Simulation summary

When the Ir-Co-Ni-Ga compound IrCo₂NiGa₄ (R3̄m) is calculated with MACE-MPA-0 (machine-learned potential), the cell volume V (hexagonal axes) is 306.7 Å³, the number of atoms in the cell is 24 and the volume per atom is 12.78 Å³.
When AgPt(PO₄)₂ (P1̄) is calculated with DFT-r2SCAN, the unit cell volume (Z = 1) is 157.3 Å³ and the volume per atom is 13.11 Å³.
We ran GFN1-xTB (tight binding) on Cu (Fm3̄m) and found that its volume of the unit cell is 55.90 Å³, its number of atoms in the cell is 4 and its volume per atom is 13.97 Å³.
When ordered Ge₀.₁₂₅Si₀.₈₇₅ (R3) is calculated with DFT-PBEsol, the unit-cell volume (hexagonal axes, 24 atoms) is 441.0 Å³.
We ran MS2 on lithium vanadium oxide (LiV₃O₈) (P2₁/m) and found that its cell volume is 269.5 Å³, its number of atoms in the cell is 24 and its volume per atom is 11.23 Å³.
We ran DFT-PBEsol on LiCdSn (P63/mmc) and found that its cell volume is 131.1 Å³ and its number of formula units Z is 2.
When the Ca-Cu compound CaCu (P6₃/mmc) is calculated with DFT-HSE06, the unit cell volume is 220.5 Å³, the number of atoms in the cell is 8 and the volume per atom is 27.56 Å³.
When Pr2O3 (P-3m1) is calculated with SevenNet-l3i5 (machine-learned potential), the cell volume is 80.80 Å³ and the number of atoms in the cell is 5.
We ran DFT-r2SCAN on copper zinc lead telluride (Cu₂ZnPbTe₄) (I4̄2m) and found that its cell volume (16 atoms) is 471.9 Å³.
We ran optB88-vdW on GaPSe₄ (P4̄2c) and found that its conventional cell volume (Z = 2) is 343.6 Å³.
When In3GaAs2Sb2 (C2/m) is calculated with r2SCAN+SOC, the volume of the unit cell is 392.1 Å³ and the number of atoms in the cell is 16.
We ran DFT-r2SCAN on cadmium boride (CdB₂) (P6/mmm) and found that its cell volume V is 33.46 Å³ and its number of formula units Z is 1.
We ran revPBE+D3 on MgZnSi2O6 (R3) and found that its cell volume (hexagonal axes) is 270.9 Å³ and its number of atoms in the cell is 30.
When the Pd-Hg-Pb compound PdHgPb (I4/mmm) is calculated with DFT-r2SCAN, the unit cell volume is 286.1 Å³, the number of formula units Z is 4 and the volume per atom is 23.84 Å³.
We ran CHGNet 0.3.0 (machine-learned potential) on zirconium tungsten oxide (ZrWO₅) (I4mm) and found that its conventional cell volume (14 atoms) is 280.7 Å³.
When GaAsO4 (I-4) is calculated with DFT-r2SCAN, the unit cell volume (Z = 2) is 194.2 Å³.
We ran r2SCAN+rVV10 on potassium telluride (K₂Te₇) (R3̄) and found that its volume of the unit cell (hexagonal axes) is 943.1 Å³, its number of formula units Z is 3 and its volume per atom is 34.93 Å³.
When tetrataenite (FeNi) is calculated with DFT-r2SCAN, the cell volume V (Z = 1) is 22.32 Å³.
When Rh (P6₃/mmc) is calculated with MACE-MPA-0 (machine-learned potential), the unit-cell volume (4 atoms) is 56.45 Å³.
We ran DFT-r2SCAN on UPtSn (P-62m) and found that its unit-cell volume (9 atoms) is 203.8 Å³ and its volume per atom is 22.64 Å³.
When actinium iridium chloride (Ac₄Ir₂Cl) (R3̄m) is calculated with r2SCAN+D4, the unit cell volume (hexagonal axes, Z = 3) is 714.0 Å³ and the volume per atom is 34.00 Å³.
We ran r2SCAN+D3 on zinc indium sulfide (Zn₃In₂S₆) (P3m1) and found that its conventional cell volume is 233.5 Å³ and its number of atoms in the cell is 11.
We ran rev-vdW-DF2 on RbBiF4 (P21/m) and found that its volume of the conventional unit cell is 473.5 Å³ and its number of atoms in the cell is 24.
When the Ba-Na-Mg-In compound BaNaMg₂In₂ (P3̄m1) is calculated with vdW-DF-cx, the unit-cell volume is 180.4 Å³ and the number of atoms in the cell is 6.
When scandium yttrium nitride (Sc₂YN₃) (Immm) is calculated with DFT-PBEsol, the volume of the conventional unit cell is 147.1 Å³ and the number of formula units Z is 2.
When iridarsenite (IrAs₂) (P2₁/c) is calculated with DFT-PBE, the conventional cell volume is 216.5 Å³, the number of atoms in the cell is 12 and the volume per atom is 18.04 Å³.
We ran PET-OMAD-S (machine-learned potential) on palladium nickel germanide (PdNiGe₂) (P2₁/m) and found that its unit-cell volume (Z = 2) is 116.0 Å³.
When the Sr-Mg-Pt-Al compound SrMgPt₂Al (I4̄m2) is calculated with DFT (LDA), the unit-cell volume (Z = 2) is 197.2 Å³.
When HfZrTi2Pd4Cu4Zn4 (I-42m) is calculated with PET-OMat-S (machine-learned potential), the cell volume (32 atoms) is 483.8 Å³ and the volume per atom is 15.12 Å³.
We ran DFT-r2SCAN on the Y-Zn compound YZn₅ (P6₃/mmc) and found that its unit cell volume (Z = 6) is 599.8 Å³.
When the Ti-Mo-Pt compound Ti₃Mo₂Pt (P4/mmm) is calculated with DFT-r2SCAN, the unit cell volume is 93.90 Å³ and the number of formula units Z is 1.
We ran DFT-PBE on Ti2MnSi2 (P4/mbm) and found that its unit cell volume (Z = 2) is 142.1 Å³.